Calculated properties

formula & symmetry & system & experimental value & method & result \\
\hline
KGaBr6 & P1 & - & - & GW (G0W0 from r2SCAN) & theoretical smallest direct gap 5.094 eV \\
ordered Hf0.2Ti0.8S2 & P-3m1 & -3% isotropic strain within the (0001) plane & - & r2SCAN+D3(BJ) & strain normal to the (0001) plane 1.262 % \\
MgGa2O4 & Cm & - & MgGa2O4 (spinel, Fd-3m): refractive index = 1.88 (single crystal, at 600 nm, ellipsometry) & r2SCAN shifted to the HSE06 gap & refractive index at 589 nm (at 25° from a) 1.83; refractive index at 589 nm (along b) 1.85; refractive index at 589 nm (at 35° from c) 1.85 \\
Sr2CoSbO6 & C2/m & - & - & r2SCAN+U+rVV10 & net moment 0.0 μB/atom \\